r2SCAN+rVV10 predicts that TiSi2C3 (P3m1) has a unit-cell volume (6 atoms) of 67.18 Å³ and a volume per atom of 11.20 Å³.